First-principles data

ordered Al2S2Te0.5Se0.5 (space group Imm2); revM06; energy of mixing ΔE_mix (reference states: Al2S2Se and Al2S2Te, both in space group I41md): 1.599 meV atom⁻¹